First-principles data

With r2SCAN+D3(BJ)-ATM, we obtain for C8H5ClN4 (space group P-1) a hole effective mass mh* harmonically averaged over directions of 2.111 m₀.
With HSE06 hybrid DFT, we obtain for Ga16S31Sr8 (space group P1) a computed bandgap energy of 2.80 eV.